* ThP2 (Pnma): r²SCAN volume of the conventional unit cell 264.6 Å³, number of atoms in the cell 12
* CoB (Pnma): LDA volume of the conventional unit cell (Z = 4) 58.69 Å³, volume per atom 7.337 Å³
* RbSmS2 (R-3m): r2SCAN+rVV10 volume of the conventional unit cell (hexagonal axes, 12 atoms) 338.0 Å³, volume per atom 28.17 Å³
* NH4Ga3F9 (P63mc): GGA-PBEsol volume of the conventional unit cell (34 atoms) 365.8 Å³
* β-NiAl: r²SCAN volume of the conventional unit cell 23.45 Å³, number of formula units Z 1
* AgCu2SbTe4 (I-42m): r2SCANh volume of the conventional unit cell 470.9 Å³, number of formula units Z 2
* MgO (R3m): vdW-DF-C09 volume of the conventional unit cell (hexagonal axes, Z = 12) 291.9 Å³, volume per atom 12.16 Å³
* wurtzite MgSe: PET-OMat-S (machine-learned potential) volume of the conventional unit cell (4 atoms) 107.8 Å³, volume per atom 26.95 Å³
* HfTaAl3C4 (P-6m2): GGA-PBEsol volume of the conventional unit cell 203.4 Å³, number of formula units Z 2
* BaSnS2 (P21/c): HSE volume of the conventional unit cell (16 atoms) 474.2 Å³, volume per atom 29.64 Å³
* CaTaO3 (Pm-3m): r²SCAN volume of the conventional unit cell (Z = 1) 63.88 Å³, volume per atom 12.78 Å³
* Ba2NiOsO6 (Fm-3m): r²SCAN volume of the conventional unit cell (Z = 4) 518.8 Å³
* ScAg2Zn3 (P6/mmm): GGA-PBEsol volume of the conventional unit cell 99.65 Å³, number of atoms in the cell 6
* CsNa2 (P63/mmc): GGA-PBEsol volume of the conventional unit cell (Z = 4) 627.3 Å³
* Nb4Pt (I4/m): PET-OMat-S (machine-learned potential) volume of the conventional unit cell 177.2 Å³, number of formula units Z 2
* Sn6SiGe3 (Imm2): HSE volume of the conventional unit cell (20 atoms) 592.9 Å³
* Cs2Cd3S4 (Ccce): r2SCAN+rVV10 volume of the conventional unit cell 1045 Å³, number of formula units Z 4
* Ti2In (P63/mmc): MACE-MPA-0 (machine-learned potential) volume of the conventional unit cell (Z = 2) 111.1 Å³, volume per atom 18.52 Å³
* AlBP2 (P3m1): PBE+D3(BJ) volume of the conventional unit cell 168.1 Å³, number of formula units Z 3, volume per atom 14.01 Å³
* Ni4GeSi3 (Pm): GGA-PBE volume of the conventional unit cell 100.8 Å³, number of formula units Z 1
* EuBi2O4Cl (P4/mmm): r²SCAN volume of the conventional unit cell 136.7 Å³, number of formula units Z 1
* Mg4STe3 (P-4m2): PET-OMat-S (machine-learned potential) volume of the conventional unit cell 249.8 Å³, number of formula units Z 1, volume per atom 31.22 Å³
* TiNbSi4 (Amm2): MACE-MPA-0 (machine-learned potential) volume of the conventional unit cell 175.3 Å³, number of atoms in the cell 12
* Cu3TeS2 (C2/m): HSE volume of the conventional unit cell (24 atoms) 468.7 Å³
* RbMnO2 (C2/m): r2SCAN+U+rVV10 volume of the conventional unit cell (8 atoms) 112.0 Å³
* Ga7P3As3Sb (R3m): PET-MAD-S 1.6 (machine-learned potential) volume of the conventional unit cell (hexagonal axes, Z = 3) 943.8 Å³
* Rb2MnI4 (I4/mmm): GGA-PBEsol volume of the conventional unit cell 573.0 Å³, number of atoms in the cell 14, volume per atom 40.93 Å³
* Hg5S3Se2 (I-4m2): r²SCAN volume of the conventional unit cell 548.1 Å³, number of formula units Z 2
* LaCoC2 (P4/nmm): r²SCAN volume of the conventional unit cell (8 atoms) 103.5 Å³, volume per atom 12.93 Å³
* LiNbO3-type FeScO3 (R3c): GGA-PBEsol volume of the conventional unit cell (hexagonal axes, 30 atoms) 317.7 Å³, volume per atom 10.59 Å³
* MgZn4S4Se (R3m): rev-vdW-DF2+U volume of the conventional unit cell (hexagonal axes) 618.1 Å³, number of formula units Z 3
* SnSiGe2 (P-4m2): r²SCAN volume of the conventional unit cell 98.96 Å³, number of formula units Z 1, volume per atom 24.74 Å³